{"compound": "Na2InUCl8 (sodium indium uranium chloride)", "space_group": "No. 10", "method": "r2SCAN+U", "U local moment [μB]": 2.69}
{"compound": "AgNi2IrO6", "space_group": "R3", "method": "r2SCAN+U", "Ag local moment [μB]": 0.05, "Ir local moment [μB]": -0.68}
{"compound": "intermetallic V2Fe3Ni3", "space_group": "No. 47", "method": "r²SCAN", "V local moment [μB]": -1.59}
{"compound": "intermetallic HfMnAu6", "space_group": "No. 12", "method": "r²SCAN", "Mn local moment [μB]": 4.37}
{"compound": "KPuTiO5 (potassium plutonium titanium oxide)", "space_group": "No. 15", "method": "r²SCAN", "Pu local moment [μB]": 2.70}
{"compound": "YFe2GeP", "space_group": "I4mm", "method": "r²SCAN", "Fe local moment [μB]": 2.57, "Ge local moment [μB]": -0.05}
{"compound": "Am2ClF6", "space_group": "C2/m", "method": "r²SCAN", "Am local moment [μB]": 5.06, "Cl local moment [μB]": -0.10}
{"compound": "Sr3Co2TiO9 (strontium cobalt titanium oxide)", "space_group": "No. 5", "method": "r2SCAN+U", "Co local moment [μB]": 2.39, "Ti local moment [μB]": 0.04}
{"compound": "intermetallic Co2NiPdAl4", "space_group": "No. 166", "method": "r²SCAN", "Co local moment [μB]": 1.17, "Ni local moment [μB]": 0.36, "Pd local moment [μB]": 0.12}
{"compound": "Ti12Al3Sb (titanium aluminum antimonide)", "space_group": "No. 47", "method": "r²SCAN", "Sb local moment [μB]": -0.04}
{"compound": "CsCoRhCl6 (cesium cobalt rhodium chloride)", "space_group": "No. 5", "method": "r2SCAN+U+rVV10", "Co local moment [μB]": 2.67}
{"compound": "Am2PoO2", "space_group": "No. 139", "method": "r²SCAN", "Am local moment [μB]": 5.50, "Po local moment [μB]": -0.26, "O local moment [μB]": -0.09}